DFT results

When ordered InP0.2Sb0.8 [R3m] (biaxially strained by +3% in the (0001) plane) is calculated with DFT-r2SCAN, the lattice strain Δd/d0 of the (0001) planes is -1.702 %.